First-principles data

## SrCaYRuO6 [Pc, #7], at 300 kelvin
DFT-r2SCAN results
upper cut-off frequency enclosing 50% of the integrated spectral thermal conductivity κ(ω): 59 1/cm
upper cut-off frequency enclosing 90% of the integrated spectral thermal conductivity κ(ω): 169 1/cm

## Mg2MnWO6 [R3, #146], at 300 kelvin
r²SCAN+U results
upper cut-off frequency enclosing 50% of the integrated spectral thermal conductivity κ(ω): 62 1/cm
upper cut-off frequency enclosing 90% of the integrated spectral thermal conductivity κ(ω): 122 1/cm

## BiCdSe2I [C2/m, #12], at 300 kelvin
r²SCAN+rVV10 results
upper cut-off frequency enclosing 50% of the integrated spectral thermal conductivity κ(ω): 26 1/cm
upper cut-off frequency enclosing 90% of the integrated spectral thermal conductivity κ(ω): 87 1/cm

## Mg2MnO4 [Cmmm], at 300 K
r²SCAN+U results
upper cut-off frequency enclosing 50% of the integrated spectral thermal conductivity κ(ω): 144 1/cm
upper cut-off frequency enclosing 90% of the integrated spectral thermal conductivity κ(ω): 338 1/cm

## A-site-ordered spinel CuInCr4S8, at 600 kelvin
DFT-r2SCAN results
upper cut-off frequency enclosing 50% of the integrated spectral thermal conductivity κ(ω): 41 1/cm
upper cut-off frequency enclosing 90% of the integrated spectral thermal conductivity κ(ω): 146 1/cm

## 2H-AgGaO2 [P63/mmc], at 600 K
DFT-r2SCAN results
upper cut-off frequency enclosing 50% of the integrated spectral thermal conductivity κ(ω): 94 1/cm
upper cut-off frequency enclosing 90% of the integrated spectral thermal conductivity κ(ω): 252 1/cm

## brownmillerite-type Ca2MnGaO5 [Pnma, #62], at 600 kelvin
r²SCAN+U results
upper cut-off frequency enclosing 50% of the integrated spectral thermal conductivity κ(ω): 76 1/cm
upper cut-off frequency enclosing 90% of the integrated spectral thermal conductivity κ(ω): 365 1/cm

## BaSnS3 [Pnma, #62], at 600 kelvin
r²SCAN+rVV10 results
upper cut-off frequency enclosing 50% of the integrated spectral thermal conductivity κ(ω): 42 1/cm
upper cut-off frequency enclosing 90% of the integrated spectral thermal conductivity κ(ω): 104 1/cm

## WOF3 [P212121, #19], at 600 kelvin
r²SCAN+U results
upper cut-off frequency enclosing 50% of the integrated spectral thermal conductivity κ(ω): 43 1/cm
upper cut-off frequency enclosing 90% of the integrated spectral thermal conductivity κ(ω): 769 1/cm

## CuAlP2Se6 [R3], at 300 K
r²SCAN+rVV10 results
upper cut-off frequency enclosing 50% of the integrated spectral thermal conductivity κ(ω): 32 1/cm
upper cut-off frequency enclosing 90% of the integrated spectral thermal conductivity κ(ω): 79 1/cm

## Ba2Zr7O16 [R-3], at 300 K
DFT-r2SCAN results
upper cut-off frequency enclosing 50% of the integrated spectral thermal conductivity κ(ω): 62 1/cm
upper cut-off frequency enclosing 90% of the integrated spectral thermal conductivity κ(ω): 162 1/cm

## defect chalcopyrite HgIn2Te4 [I-4, #82], at 300 kelvin
r²SCAN+rVV10 results
upper cut-off frequency enclosing 50% of the integrated spectral thermal conductivity κ(ω): 21 1/cm
upper cut-off frequency enclosing 90% of the integrated spectral thermal conductivity κ(ω): 45 1/cm

## BaMnAsO6 [P312, #149], at 600 kelvin
r²SCAN+U results
upper cut-off frequency enclosing 50% of the integrated spectral thermal conductivity κ(ω): 61 1/cm
upper cut-off frequency enclosing 90% of the integrated spectral thermal conductivity κ(ω): 168 1/cm

## Be2TeSe [P-4m2, #115], at 600 kelvin
DFT-r2SCAN results
upper cut-off frequency enclosing 50% of the integrated spectral thermal conductivity κ(ω): 82 1/cm
upper cut-off frequency enclosing 90% of the integrated spectral thermal conductivity κ(ω): 148 1/cm

## UMoO5 [Pcca, #54], at 600 kelvin
r²SCAN+U results
upper cut-off frequency enclosing 50% of the integrated spectral thermal conductivity κ(ω): 70 1/cm
upper cut-off frequency enclosing 90% of the integrated spectral thermal conductivity κ(ω): 393 1/cm

## Mg14ZnMnO16 [Pmmm, #47], at 300 kelvin
r²SCAN+U results
upper cut-off frequency enclosing 50% of the integrated spectral thermal conductivity κ(ω): 70 1/cm
upper cut-off frequency enclosing 90% of the integrated spectral thermal conductivity κ(ω): 309 1/cm

## CaV(CO3)2 [R-3], at 600 K
r²SCAN+U results
upper cut-off frequency enclosing 50% of the integrated spectral thermal conductivity κ(ω): 83 1/cm
upper cut-off frequency enclosing 90% of the integrated spectral thermal conductivity κ(ω): 213 1/cm

## C15 TaV2, at 600 kelvin
DFT-r2SCAN results
upper cut-off frequency enclosing 50% of the integrated spectral thermal conductivity κ(ω): 73 1/cm
upper cut-off frequency enclosing 90% of the integrated spectral thermal conductivity κ(ω): 207 1/cm

## NiGa2GeO6 [C2/c], at 600 K
r²SCAN+U results
upper cut-off frequency enclosing 50% of the integrated spectral thermal conductivity κ(ω): 72 1/cm
upper cut-off frequency enclosing 90% of the integrated spectral thermal conductivity κ(ω): 184 1/cm

## pyrochlore Yb2Ge2O7, at 300 kelvin
DFT-r2SCAN results
upper cut-off frequency enclosing 50% of the integrated spectral thermal conductivity κ(ω): 61 1/cm
upper cut-off frequency enclosing 90% of the integrated spectral thermal conductivity κ(ω): 222 1/cm

## Cs3Sr2UTe6 [C2/m, #12], at 300 kelvin
r²SCAN+rVV10 results
upper cut-off frequency enclosing 50% of the integrated spectral thermal conductivity κ(ω): 27 1/cm
upper cut-off frequency enclosing 90% of the integrated spectral thermal conductivity κ(ω): 68 1/cm

## scheelite-type AgTcO4 [I41/a, #88], at 300 kelvin
DFT-r2SCAN results
upper cut-off frequency enclosing 50% of the integrated spectral thermal conductivity κ(ω): 55 1/cm
upper cut-off frequency enclosing 90% of the integrated spectral thermal conductivity κ(ω): 354 1/cm

## KNaLaNbO5 [P4/nmm], at 300 K
DFT-r2SCAN results
upper cut-off frequency enclosing 50% of the integrated spectral thermal conductivity κ(ω): 51 1/cm
upper cut-off frequency enclosing 90% of the integrated spectral thermal conductivity κ(ω): 309 1/cm

## CaMg2P2 [P-3m1, #164], at 300 kelvin
DFT-r2SCAN results
upper cut-off frequency enclosing 50% of the integrated spectral thermal conductivity κ(ω): 100 1/cm
upper cut-off frequency enclosing 90% of the integrated spectral thermal conductivity κ(ω): 203 1/cm

## CoB2O4 [C2/c], at 300 K
r²SCAN+U results
upper cut-off frequency enclosing 50% of the integrated spectral thermal conductivity κ(ω): 115 1/cm
upper cut-off frequency enclosing 90% of the integrated spectral thermal conductivity κ(ω): 495 1/cm

## MgVO3 [Cmcm, #63], at 300 kelvin
r²SCAN+U results
upper cut-off frequency enclosing 50% of the integrated spectral thermal conductivity κ(ω): 71 1/cm
upper cut-off frequency enclosing 90% of the integrated spectral thermal conductivity κ(ω): 341 1/cm

## Ca3Bi2 [P-3m1, #164], at 300 kelvin
r²SCAN+rVV10 results
upper cut-off frequency enclosing 50% of the integrated spectral thermal conductivity κ(ω): 27 1/cm
upper cut-off frequency enclosing 90% of the integrated spectral thermal conductivity κ(ω): 66 1/cm

## Cu2MnSnSe2S2 [C2], at 300 K
DFT-r2SCAN results
upper cut-off frequency enclosing 50% of the integrated spectral thermal conductivity κ(ω): 29 1/cm
upper cut-off frequency enclosing 90% of the integrated spectral thermal conductivity κ(ω): 61 1/cm

## Sr6(BP4O16)(PO4) [I-4c2, #120], at 300 kelvin
DFT-r2SCAN results
upper cut-off frequency enclosing 50% of the integrated spectral thermal conductivity κ(ω): 46 1/cm
upper cut-off frequency enclosing 90% of the integrated spectral thermal conductivity κ(ω): 390 1/cm

## Na2BaAl4Si4O16 [Iba2, #45], at 300 kelvin
DFT-r2SCAN results
upper cut-off frequency enclosing 50% of the integrated spectral thermal conductivity κ(ω): 52 1/cm
upper cut-off frequency enclosing 90% of the integrated spectral thermal conductivity κ(ω): 265 1/cm

## GaRhO3 [R-3, #148], at 600 kelvin
DFT-r2SCAN results
upper cut-off frequency enclosing 50% of the integrated spectral thermal conductivity κ(ω): 82 1/cm
upper cut-off frequency enclosing 90% of the integrated spectral thermal conductivity κ(ω): 202 1/cm

## half-Heusler ErNiSb [F-43m], at 600 K
DFT-r2SCAN results
upper cut-off frequency enclosing 50% of the integrated spectral thermal conductivity κ(ω): 67 1/cm
upper cut-off frequency enclosing 90% of the integrated spectral thermal conductivity κ(ω): 146 1/cm